First-principles data

| Compound | Space group | System | Functional | Remark | Result |
|---|---|---|---|---|---|
| RuZn3 | I4/mmm | (100) surface, 9.3 Å film | DFT (r2SCAN) | - | mean nearest-neighbour (NN) spacing 2.563 Å; slab thickness d between the centres of the outermost atoms 8.015 Å; minimum atomic pair distance r_min 2.493 Å |
| Au1 Hf2 Ni3 | P4mm | - | DFT (r2SCAN) | - | intensity reflection coefficient at 450 nm 46 %; intensity reflection coefficient at 550 nm 40 %; intensity reflection coefficient at 633 nm 40 %; intensity reflection coefficient at 650 nm 40 % |
| TiZrSn2Bi2 | P4mm | - | DFT (LDA) | - | frequency of the lowest Γ-point optical mode (negative values denote imaginary frequencies) 68.56 1/cm |
| B4 Rh1 Y1 | Pbam | - | DFT (r2SCAN) | - | density of states at the Fermi energy 0.22 per eV per atom |
| Mn2 O5 P1 | C2/c | - | r²SCAN+U | - | formation energy relative to the convex hull 21 meV atom⁻¹; crystal density 3.97 g cm⁻³ |
| amorphous Si16Ge13Se71 | - | - | a learned potential | - | density (d) 3.417 g cm⁻³; total atomic number density 29.392 atoms/nm³; mean coordination number (MCN) 2.583 |
| As1 P3 Sn2 Zn2 | C2 | electrons in the conduction band | HSE06 + spin-orbit coupling | - | thermoelectric power (TEP) at 300 K with doping of 1e+18 per cubic centimetre -200 μV/K; thermoelectric power (TEP) at 300 K with doping of 1e+19 per cubic centimetre -66 μV/K; thermoelectric power (TEP) at 300 K with doping of 1e+20 per cubic centimetre -87 μV/K |
| C14H12N2O | P-1 | - | r²SCAN+rVV10 | - | 2p-projected electron count per N site in the occupied bands 3.6; centre of gravity of the occupied N 2p states with respect to the top of the valence band -3.55 eV |
| C6 Co1 N6 Rb3 | P2_1/c | - | DFT (r2SCAN) | - | centroid of the Rb-projected phonon DOS 69 1/cm; centroid of the Co-projected phonon DOS 337 1/cm; centroid of the C-projected phonon DOS 731 1/cm; centroid of the N-projected phonon DOS 504 1/cm |
| C2H8N2 | P2_1/c | - | r²SCAN+rVV10 | - | effective mass of holes at 14° to the bc-plane normal 1.7 m_e; b-axis hole effective mass 2.1 m_e; hole effective mass at 14° from the c axis 4.3 m_e |
| Rh1 Zr5 | P4/mmm | - | DFT (r2SCAN) | - | real part of the dielectric function at 633 nm -3.4; absorptive part ε_2 of the complex permittivity for 633 nm light 23 |
| glassy Si–Te (16 at.% Si and 84 at.% Te) | - | - | r²SCAN+rVV10 | a learned potential made the glass | harmonic specific heat at 100 K 0.170 J/g·K; harmonic specific heat at 150 K 0.192 J/g·K; harmonic specific heat at 200 K 0.203 J/g·K; harmonic specific heat at 250 K 0.209 J/g·K; harmonic specific heat at 300 K 0.213 J/g·K; harmonic specific heat at 400 K 0.217 J/g·K |
| H6 Na1 Pr1 Ru1 | P4/nmm | - | PET-OMat-S (machine-learned potential) | - | heat of formation -0.5 eV atom⁻¹ |
| Cr2 Mo3 V7 | I4/mmm | - | DFT (r2SCAN) | - | volume-normalised absorption cross-section of a small spherical particle in water over 400–700 nm 9.4 μm²/μm³; volume-normalised absorption cross-section of a small spherical particle in water over 700–1350 nm 4.3 μm²/μm³ |
| NaCeCl4 | P-1 | - | r²SCAN+U | - | minimum Ce–Cl interatomic distance 2.69 Å; minimum Na–Cl interatomic distance 2.76 Å |
| O6 Ru1 Te1 Zn1 | P4_2nm | 600 K | DFT (r2SCAN) | - | frequency below which phonons contribute 50% of κ_L in 100 nm grains 99 1/cm; frequency below which phonons contribute 90% of κ_L in 100 nm grains 222 1/cm |